compound & space group & case & method & result \\
\hline
GaAl2Sb3 & Cc & - & r2SCANh, of the electrons alone, at long wavelengths & birefringence 0.005; RI 3.291 \\
orthorhombic Pd5Au6Zn & #65 & - & r²SCAN & optical dielectric constant (real part, 633 nm) -7.3; imaginary part of the dielectric function at 633 nm 15 \\
monoclinic Rb3AcPu2Te6 & #12 & - & r2SCAN+rVV10 & saturation magnetic polarisation Js 0.24 T \\
tetragonal Zr2FeIr9 & #123 & - & r²SCAN & electronic density of states at the Fermi level N(EF) 0.68 per eV per atom \\
diamond (C) & - & point defect Pt_{C} & DD-RSH-CAM & (2+/+) charge transition level above the VBM 1.44 eV; (2+/+) charge transition level below the CBM 4.14 eV; (+/0) charge transition level above the VBM 2.68 eV; (+/0) charge transition level below the CBM 2.89 eV; (0/−) charge transition level above the VBM 4.15 eV; (0/−) charge transition level below the CBM 1.42 eV \\
orthorhombic La2RhPd & #38 & - & r²SCAN & electronic density of states at the Fermi level N(EF) 0.58 per eV per atom \\
rhombohedral CdInSbTe & #160 & - & r²SCAN & frequency of the lowest Γ-point optical mode (negative values denote imaginary frequencies) 31.14 cm-1 \\
ZnSnSb2(100)/MgSe(100) junction & - & - & r2SCAN+rVV10 & separation work 0.171 J m-2; closest atomic contact across the interface 3.10 Å; interface dipole potential step ΔV -0.144 eV \\
spinel CdIn2O4 & - & at 12 GPa & DD-r2SCANH & computed smallest direct gap 3.659 eV \\
trigonal SrCa2As2 & #164 & - & SevenNet-0 (machine-learned potential) & bulk modulus 33 GPa \\
hexagonal Mn3S2Te & #186 & - & HSE06 & computed E_gap 1.1 eV \\
cubic Na3SbS4 & #217 & conduction electrons & r2SCAN + SOC & max. power factor/τ (Seebeck magnitude ≥ 100 μV/K, T = 300 K) 5.8 ×10¹⁰ W/(m K² s) \\
monoclinic NaY(PO4)F & #12 & point defect N_{O}, 8j, frac. coords. 0.19 0.32 0.65 & DD-RSH-CAM & (3+/2+) charge transition level above the VBM 0.74 eV; (3+/2+) charge transition level below the CBM 9.23 eV; (0/−) charge transition level above the VBM 4.78 eV; (0/−) charge transition level below the CBM 5.19 eV \\
rhombohedral ScYS3 & #161 & - & PET-OMat-S (machine-learned potential) & cell volume per atom 23 Å³ per atom \\
tetragonal MnZrNbO6 & #102 & - & r2SCAN+U & E_hull 55 meV/atom; D_calc 5.25 g cm⁻³ \\
Ba3Zn2Si2 & C2/m & - & r²SCAN & mean Bader basin volume V_Bader of Ba 30.4 Å³; mean Bader basin volume V_Bader of Zn 26.8 Å³; mean Bader basin volume V_Bader of Si 34.6 Å³ \\